crystal  space group  system  method  remark  result
hexagonal Hf2Ni12P7  P-6  -  DFT-r2SCAN  -  reflectance (λ = 450 nm) 41 %; reflectance (λ = 550 nm) 46 %; reflectance (λ = 633 nm) 47 %; reflectance (λ = 650 nm) 48 %
hexagonal TaCo3  P63/mmc  point defect Rh_Co, 1 in every 18 substituted  DFT-PBEsol  -  DOS near E_F (about ±0.4 eV) 1.080 states/eV per atom
rhombohedral Ba2YSbO6  R-3  -  SevenNet-l3i5+D3(BJ) (machine-learned potential)  -  E_form -2.79 eV/atom
orthorhombic LaAgSi  Immm  -  DFT-r2SCAN  -  unscreened Drude plasma frequency ħω_p 1.75 eV; lowest principal unscreened plasma frequency 1.44 eV; ħω of the lowest plasmon 12.73 eV; α_s (opaque sample) 50 %; visible transmittance T_vis at a film thickness of 10 nm 28 %; hyperbolic spectral bandwidth Δ(ħω) 0.00 eV
monoclinic Hf2ZnAl2  C2/m  -  DFT-r2SCAN  -  total DOS at the Fermi energy calculated with SOC 0.52 per eV per atom; cohesive energy with SOC 4.52 eV/atom
hexagonal BaPdTe  P-6m2  -  r2SCAN+rVV10  -  m*_DOS (electrons) 0.93 m0; conduction band effective density of states N_c at 300 K 2.3e+19 cm^-3; energy of the next conduction band above the lowest one 0.19 eV; m_h 0.21 m0; m_dh* 0.42 m0; 300 K effective density of valence-band states N_V 6.8e+18 cm^-3
rhombohedral Sr8CaP6  R-3  electron transport  HSE06 with spin–orbit coupling  -  thermopower S with 1e+18 carriers/cm³ at 600 K -540 μV K⁻¹; thermopower S with 1e+19 carriers/cm³ at 600 K -343 μV K⁻¹; thermopower S with 1e+20 carriers/cm³ at 600 K -160 μV K⁻¹; thermopower S with 1e+21 carriers/cm³ at 600 K -45 μV K⁻¹
TmCrO3  Pnma  -  r2SCAN+U+rVV10  -  shear modulus of elasticity 112 GPa; elastic modulus (E) 287 GPa
orthorhombic Sc2Si3(151) slab  Fdd2  -  DFT-r2SCAN  -  surface energy per unit area 1.19 J m-2
olivine-type Fe2SiSe4  -  temperature: 300, grain: 50, mass of: Se, mass: 32.1  Boltzmann equation in r2SCAN, with Se's mass set to 32.1  without scattering by spins  directionally averaged κ_L at 300 K from the r2SCAN phonon BTE with one element's mass altered 2.34 W/(m·K); largest eigenvalue of κ_lat (r2SCAN, phonon BTE, T = 300 K, one element's mass altered) 3.00 W/(m·K); r2SCAN BTE phonon thermal conductivity κ_ph in the direction of poorest heat conduction at 300 K, with one element assigned a different mass 1.63 W/(m·K); lattice thermal conductivity anisotropy κ_max/κ_min at 300 K with one element's mass changed (BTE, r2SCAN) 1.84; r2SCAN BTE isotope-pure κ_ph at T = 300 K, averaged over directions, with one element assigned a different mass 2.36 W/(m·K); κ_ph,a (300 K, r2SCAN BTE, modified mass for one atomic species) 1.63 W/(m·K)
tetragonal Cd4SbAsCl2  I-4  -  DFT-PBEsol  doubtful  hole eff. mass (directional harmonic avg.) 1.504 m0
rhombohedral Hf2Mn3Ge  R-3m  -  DFT-r2SCAN  -  mean Bader basin volume V_Bader of Hf 15.5 Å^3; mean Bader basin volume V_Bader of Mn 14.9 Å^3; mean Bader basin volume V_Bader of Ge 18.6 Å^3
chalcopyrite CuBSe2  I-42d  -  HSE06, on the structure from r2SCAN+rVV10  -  optical dielectric constant ε_∞ calculated with HSE06 7.82
tetragonal LaB2C2  P4/mbm  -  DFT-r2SCAN  -  absorptive part of the interband relative permittivity at 0.5 eV 15; absorptive part of the interband relative permittivity at 0.75 eV 3.2; absorptive part of the interband relative permittivity at 1 eV 1.9; absorptive part of the interband relative permittivity at 1.25 eV 4.5; absorptive part of the interband relative permittivity at 1.5 eV 2.9; absorptive part of the interband relative permittivity at 2 eV 5.9
rhombohedral HfSe2  R-3m  -  rVV10  without LO-TO splitting  highest Γ-point phonon frequency 205 cm⁻¹
monoclinic As2OSe2  C2/m  -  HSE06+D3(BJ)  -  E_form -0.38 eV/atom